DFT results

W-Ru-Ag compound WRuAg2 (I-4m2) by HSE12s → unit cell volume (Z = 2) 122.5 Å³
Zr-Nb-V compound ZrNbV4 (F-43m) by DFT-PBEsol → unit cell volume 367.0 Å³, number of formula units Z 4
Ge2CO2 (I-4m2) by PBE+D3(BJ) → cell volume V (Z = 2) 122.6 Å³
iron gallium germanide Fe3Ga2Ge4 (Cmcm) by DFT (r2SCAN) → unit cell volume (36 atoms) 514.4 Å³, volume per atom 14.29 Å³
hafnium tantalum tungsten nitride Hf3Ta2WN6 (P3m1) by MACE-MPA-0 (machine-learned potential) → unit cell volume (12 atoms) 132.2 Å³, volume per atom 11.01 Å³
tantalum tungsten carbide Ta2WC3 (C2/m) by PET-OMAD-S (machine-learned potential) → volume of the conventional unit cell 257.0 Å³, number of formula units Z 4, volume per atom 10.71 Å³
MgRhNiIn (F-43m) by r2SCAN+rVV10 → cell volume V 237.9 Å³, number of atoms in the cell 16
Cu-In compound CuIn (P-3m1) by DFT (r2SCAN) → volume of the unit cell 75.16 Å³, number of formula units Z 2, volume per atom 18.79 Å³
copper aluminum telluride CuAlTe2 (I-42d) by MS2 → unit cell volume (16 atoms) 428.8 Å³
Ta-W-Al compound Ta2WAl (P4/mmm) by DFT-PBEsol → volume of the conventional unit cell (4 atoms) 66.13 Å³
hexagonal diamond Sn (P63/mmc) by PET-OMat-S (machine-learned potential) → cell volume V (4 atoms) 147.1 Å³
ordered Cd0.5Zn0.5O (P3m1) by DFT-PBEsol → cell volume V (8 atoms) 111.6 Å³, volume per atom 13.95 Å³
W-Ir compound WIr (Cmmm) by DFT (r2SCAN) → cell volume (8 atoms) 120.4 Å³, volume per atom 15.05 Å³
CeH2Cl6 (C2/c) by r2SCAN+rVV10 → unit cell volume 871.6 Å³, number of atoms in the cell 36
ordered Ta1.5Nb1.5PN2 (P1) by DFT-PBE → cell volume V (12 atoms) 153.0 Å³, volume per atom 12.75 Å³
Zn8N4HF3 (C222) by hybrid DFT (HSE06) → unit cell volume (Z = 2) 352.2 Å³
WHfSe4 (P-6m2) by optB88-vdW → conventional cell volume (Z = 1) 139.9 Å³, volume per atom 23.32 Å³
CuPt-ordered InAlP2 (R3m) by DFT (r2SCAN) → unit-cell volume (hexagonal axes, 12 atoms) 275.7 Å³
fcc LaH3 by r2SCAN+rVV10 → unit-cell volume 171.4 Å³, number of formula units Z 4, volume per atom 10.71 Å³
AgAl5 (C2/m) by DFT (r2SCAN) → cell volume V 193.9 Å³, number of atoms in the cell 12
cobalt manganese oxide CoMnO3 (R-3) by r2SCAN+U → unit cell volume (hexagonal axes, Z = 6) 290.7 Å³
titanium aluminum carbide Ti6AlC4 (Cmcm) by DFT (r2SCAN) → unit-cell volume (Z = 4) 531.5 Å³
lanthanum copper antimonide La4Cu3Sb8 (I-42m) by r2SCAN+rVV10 → unit cell volume 783.6 Å³, number of formula units Z 2
ordered LiMg1.5Cd0.5ScTe4 (C2) by DFT-PBEsol → unit cell volume 1059 Å³, number of atoms in the cell 32
CrSiTe3 (R-3) by r2SCAN+rVV10 → unit-cell volume (hexagonal axes, Z = 6) 837.3 Å³
praseodymium nickel telluride Pr3NiTe (P21/m) by r2SCAN+rVV10 → conventional cell volume 290.4 Å³, number of atoms in the cell 10
AgNCO (P21/m) by rev-vdW-DF2 (remark: doubtful) → unit cell volume 123.3 Å³, number of atoms in the cell 8
Fe-Pd compound FePd3 (P4/mmm) by EAM (force field) → volume of the conventional unit cell (4 atoms) 56.13 Å³
lithium titanium nitride LiTi2N3 (Cmcm) by DFT-PBEsol → volume of the unit cell (24 atoms) 263.0 Å³
Pr-Th compound PrTh (R-3m) by r2SCAN+D4 → cell volume (hexagonal axes) 405.6 Å³, number of formula units Z 6
HfZrCu2Si4 (P4mm) by DFT-PBE → conventional cell volume 123.6 Å³, number of atoms in the cell 8, volume per atom 15.45 Å³
Pt2GaBr7 (C2/m) by r2SCAN+rVV10 → volume of the conventional unit cell (40 atoms) 1223 Å³